DFT results

| compound | symmetry | method | result |
|---|---|---|---|
| AmBrF | P4/nmm | r2SCAN meta-GGA | closest Am–F contact distance 2.55 Å; closest Am–Br contact distance 3.19 Å |
| LiAu2Zn2 intermetallic | C2/m | r2SCAN meta-GGA | closest Au–Zn contact distance 2.65 Å; closest Li–Au contact distance 2.68 Å |